{"compound": "Sr4PBiS", "space_group": "I4mm, no. 107", "system": "under an applied pressure of 3 GPa", "method": "PBEsol+D3(BJ)", "conduction-band effective mass [m₀]": 0.09}
{"compound": "tungsten oxide (WO3)", "space_group": "Pm, no. 6", "method": "DFT-r2SCAN", "conduction-band effective mass [m₀]": 4.60, "expt.": "WO3 (P21/c): electron mass = 0.9 m_e (298 K, approximate value)"}
{"compound": "KCu2AsO4", "space_group": "I222, no. 23", "method": "DFT-HSE06", "conduction-band effective mass [m₀]": 0.49}
{"compound": "KIn(C2O4)2·4H2O", "space_group": "I4_1/a, no. 88", "method": "r2SCAN+rVV10", "conduction-band effective mass [m₀]": 9.70}